DFT results

Compound  Symmetry  Theory  Result
Dy6Ni16Be7  Fm-3m  r2SCAN meta-GGA  unit cell volume 1508 Å³; number of atoms in the cell 116
HfN  P63/mmc  r2SCAN meta-GGA  conventional cell volume 92.88 Å³; number of atoms in the cell 8